L21 Co2ZrAl / r2SCAN meta-GGA / share of the positive part of the expansion at 300 K that modes with a negative Grüneisen parameter cancel, by r2SCAN: 0.00 % / mean linear thermal expansion at 300 K in the full quasi-harmonic approximation by r2SCAN: 8.9 10⁻⁶/K
Zr2CuSb3 (P-4m2, tetragonal) / r2SCAN meta-GGA / share of the positive part of the expansion at 300 K that modes with a negative Grüneisen parameter cancel, by r2SCAN: 0.00 % / mean linear thermal expansion at 300 K in the full quasi-harmonic approximation by r2SCAN: 12.1 10⁻⁶/K / product of Young's modulus and the square of r2SCAN's mean linear expansion at 300 K: 15.9 J/(m³ K²)